DFT results

Br8 Ir1 K1 Tl2 (P2/m, no. 10) was studied in r²SCAN+rVV10, where its unit-cell volume (Z = 1) equals 374.6 Å³.

Within rMS-RPBEl, Zn5CdTe6 (P31m) is found to have a unit-cell volume of 359.9 Å³ and a number of formula units Z of 1.

Within AM05, H6 Rb3 Re1 (Fm-3m, no. 225) is found to have a unit-cell volume of 704.6 Å³, a number of formula units Z of 4 and a volume per atom of 17.61 Å³.

Ca3 Pt1 Sn5 (P-62m, no. 189) was studied in r²SCAN, where its unit-cell volume (9 atoms) equals 235.0 Å³.

indium monophosphide (InP) was studied in PET-OMAD-S (machine-learned potential), where its unit-cell volume (Z = 4) equals 203.4 Å³ and its volume per atom equals 25.42 Å³.

Within GGA-PBEsol, Cd1 Co3 O4 (Pm-3m, no. 221) (remark: not the ground state) is found to have a unit-cell volume of 82.39 Å³ and a number of formula units Z of 1.

Cr3 S1 Ti3 (Cm, no. 8) was studied in LDA, where its unit-cell volume equals 184.2 Å³, its number of atoms in the cell equals 14 and its volume per atom equals 13.16 Å³.

N5 Ti4 Zr1 (Immm, no. 71) was studied in PET-MAD-S 1.6 (machine-learned potential), where its unit-cell volume (20 atoms) equals 202.3 Å³.

Within r²SCAN+rVV10, Hg1 S1 Sn1 (P2_1/m, no. 11) is found to have a unit-cell volume (Z = 2) of 164.2 Å³ and a volume per atom of 27.36 Å³.

Mg2 Pt1 Y1 (Cmcm, no. 63) was studied in r²SCAN, where its unit-cell volume (Z = 4) equals 348.6 Å³ and its volume per atom equals 21.79 Å³.

Pb2 Se1 Sr1 Te2 (C2/m, no. 12) was studied in r²SCAN, where its unit-cell volume equals 813.8 Å³, its number of atoms in the cell equals 24 and its volume per atom equals 33.91 Å³.

cubic lutetium dihydride was studied in PBEsol+D3(BJ), where its unit-cell volume equals 118.0 Å³ and its number of atoms in the cell equals 12.

Within PET-OMat-S (machine-learned potential), Al6 Co2 Ir3 Ni1 (Pm, no. 6) is found to have a unit-cell volume of 153.9 Å³ and a number of atoms in the cell of 12.

Within GGA-PBE, CaCu5-type LaCu5 (P6/mmm, no. 191) is found to have a unit-cell volume of 96.49 Å³, a number of formula units Z of 1 and a volume per atom of 16.08 Å³.

lithium monouranate (Li2UO4) (I4/mmm, no. 139) was studied in HSE, where its unit-cell volume equals 192.5 Å³, its number of atoms in the cell equals 14 and its volume per atom equals 13.75 Å³.

Cs1 Na2 S3 Se1 Ta1 (Cm, no. 8) was studied in r²SCAN, where its unit-cell volume (Z = 2) equals 486.1 Å³.